First-principles data

Calculations on BaYAuSe2S (space group Cmcm) with r²SCAN and r²SCAN+rVV10 (remark: has imaginary modes) yield an electronic permittivity of 7.15, a refractive index of 2.67, a birefringence of 0.161, a reflectance below the gap of 0.208, an electronic polarisability of 24.4 Å³ per formula unit and a highest polar longitudinal frequency of 261 cm-1.

With r2SCAN, we obtain for NiTi2Te4 (space group C2/m) a site moments (Ni) of -0.69 μB and a site moments (Ti) of 0.45 μB.

With HSE06, we obtain for FrSbCl₆ (space group C2/c) a calculated least direct gap of 3.40 eV, a calculated band gap with spin-orbit coupling of 3.38 eV and a calculated least direct gap with spin-orbit coupling of 3.38 eV.

With PBEsol, we obtain for NaGaSe₂ (space group I4̄2d) a formation energy of -0.83 eV/atom.